First-principles data

| Crystal | Symmetry | Theory | Remark | Magnetic moment [μB per formula unit] |
|---|---|---|---|---|
| Co2Pt2Ni3 | Cm | HSE06 | another spin order may be lower | 7.64 |
| 2H-Se₂V | - | optB86b-vdW | the magnetic order is undecided | 0.89 |